Computed values

Formula & Symmetry & System & Functional & Remark & Result & expt. \\
\hline
Sr2ZnSbN & P21/m & - & r²SCAN & - & band edge's slope at 300 K (valence edge at a fixed lattice) -0.01 meV/K; band edge's zero point shift (valence edge at a fixed lattice) 24 meV; band edge's shift at 300 K (valence edge at a fixed lattice) 21 meV & - \\
CsKUBr6 & F-43m & +1.5% biaxial strain in the (111) plane & r2SCAN-L & doubtful & spin polarisation near the Fermi level 100 % & - \\
Bi3VO7 & P-1 & - & HSE06 & - & calculated band gap 3.8 eV & - \\
Lu$_{12}$Zr$_{11}$PO$_{41}$N & Cm, monoclinic & - & r²SCAN & - & formation energy -3.6 eV per atom & - \\
LuScCu2O2Te2 & P4mm & - & GGA-PBEsol & without LO-TO splitting & highest zone-center phonon frequency 515 cm⁻¹ & - \\
Ti$_{2}$Al & P6$_{3}$/mmc, hexagonal & - & r²SCAN & metallic, and in good metals electrons carry most of the heat & electronic thermal conductivity by Wiedemann Franz at 300 K 13 W/(m K); bulk over shear modulus 1.62; longitudinal sound speed 7.35 km/s; transverse sound speed 4.28 km/s; mean sound speed 4.75 km/s; Debye temperature 556 K; minimum lattice thermal conductivity 1.4 W/(m K) & - \\
ordered Mg$_{0.75}$Zn$_{0.25}$O & C2/m, monoclinic & (010)-plane biaxial strain: -1.6% & r²SCAN & - & volume 9 Å³ per atom & - \\
Li$_{2}$AlH$_{5}$ & Cmcm, orthorhombic & - & r2SCAN+SOC & - & valence spin splitting 0.00 meV; valence spin splitting coefficient α 0.00 eV Å; conduction spin splitting 0.00 meV; conduction spin splitting coefficient α 0.00 eV Å & - \\
LaZn$_{3}$As$_{3}$ & R-3, rhombohedral & - & r²SCAN & - & calculated least direct gap slope with log volume -3.12 eV; hydrostatic bulk modulus 63.1 GPa & - \\
Mo & Im-3m & Re migration by the vacancy mechanism, bcc, on Mo's site, paired with a vacancy of Mo & r²SCAN & - & migration barrier (in all three dimensions) 1.75 eV; top of the highest hop in which the guest moves 1.75 eV; activation energy of diffusion 4.62 eV; vacancy formation energy 3.07 eV; solute-vacancy binding energy (positive if they attract) 0.20 eV & Mo (Im-3m): activation energy of diffusion = 94.7 kcal/mol (for Re) \\
La$_{2}$Pt$_{4}$ZnGa$_{3}$ & P-4m2, tetragonal & neutral antisite La on the Ga sublattice (La$_{\mathrm{Ga}}$) (5-fold site), periodic cell with 30 atoms & GGA-PBEsol & - & density of states within about 0.4 eV of the Fermi level 0.601 states/eV per atom & - \\
cobalt monoboride (CoB) & I4$_{1}$/amd, tetragonal & - & r²SCAN & - & field gradient Vzz (Co) -0.58 ×10²¹ V/m²; field gradient's asymmetry (Co) 0.92; quadrupole coupling size (Co) 5.92 MHz; highest NQR line (Co) 1.15 MHz; field gradient Vzz (B) -0.09 ×10²¹ V/m²; field gradient's asymmetry (B) 0.60 & - \\
film of Ti$_{5}$Ge$_{3}$ on CdS(0001) & - & - & r2SCAN with HSE06 band edges & this method failed a lab check: a barrier's change between two contacts on one III–V crystal; this method failed a lab check: a barrier's change between two nitrides or other such compounds on Si or Ge & electron barrier -0.455 eV; hole barrier 2.62 eV & - \\
IrCo$_{2}$Ni$_{8}$ & C2/m, monoclinic & -1% uniaxial strain parallel to [010] & r²SCAN & - & density of states within about 0.4 eV of the Fermi level 1.007 states/eV per atom; spin polarisation near the Fermi level -64.89 %; largest spin moment on one atom 1.968 μB & - \\
lutetium(III) telluride (Lu$_{2}$Te$_{3}$) & P2$_{1}$/m, monoclinic & - & HSE06 & - & calculated band gap 1.5 eV & - \\
Ba$_{2}$Ag$_{2}$TeSeF$_{2}$ & P4mm, tetragonal & - & r2SCAN shifted to the HSE06 gap & - & refractive index at 589 nm (across c) 2.60; refractive index at 589 nm (along c) 2.49 & - \\
V5Mn4Ru & P4/mmm & - & r²SCAN & - & largest atomic moment 2.73 μB; magnetisation 0.03 T; size of the spin polarisation at Fermi level 2 % & - \\
AuSbBr$_{4}$ & C2/c, monoclinic & - & r2SCAN+rVV10 & - & mean Bader basin volume (Au) 32.6 Å³; mean Bader basin volume (Sb) 20.4 Å³; mean Bader basin volume (Br) 35.8 Å³ & - \\
Cs2RbCuWTeS4 & P21/m & - & GGA-PBEsol & - & density 4.11 g/cm³; energy above competing phases 52 meV/atom & - \\
cubic CdS(100)/PbZrO$_{3}$(001) junction & - & - & r2SCAN+rVV10 & - & work of separation 1.02 J/m²; shortest distance across 2.18 Å; interface dipole -0.0168 eV & - \\
CsAgLaBr$_{5}$ & C2/c, monoclinic & - & r2SCAN+rVV10 & - & volume 38 Å³ per atom & - \\
Ba$_{4}$Co$_{3}$O$_{10}$ & Cmce, orthorhombic & - & r²SCAN & - & bulk modulus 108 GPa & - \\
Y2TeS2 & Immm & electrons & r2SCAN+SOC & - & Seebeck coefficient at 600 K (doping 1e+18 per cm³) -640 μV/K; Seebeck coefficient at 600 K (doping 1e+19 per cm³) -443 μV/K; Seebeck coefficient at 600 K (doping 1e+20 per cm³) -255 μV/K; Seebeck coefficient at 600 K (doping 1e+21 per cm³) -109 μV/K & - \\
Fm-3m Pt(111) on I4/mmm Sr4As2O(001) & - & - & r2SCAN+rVV10 & this method failed a lab check: work of separation & work of separation 1.87 J/m² & - \\